Computed values

## NaLiZnSiTe4 (I-4)
HSE results
magnetic moment: 0.00 μB/formula unit

## NbVCo (Amm2)
GGA-PBE results
total spin moment per formula unit: 0.00 μB

## LaFe3O4 (Pm-3n)
HSE results
remark: another spin order may be lower
magnetic moment: 11.10 μB/formula unit

## VW2Se4Te2 (P3m1)
HSE results
net moment per formula unit: 1.00 μB